DFT results

| compound | space group | theory | wavelength of the reflectance dip [nm] | minimum reflectance of the dip [%] |
|---|---|---|---|---|
| Mn2AuC | No. 194 | r2SCAN | 420 | 44 |
| CaLa3Ag4 | P4/mmm | r2SCAN | 620 | 50 |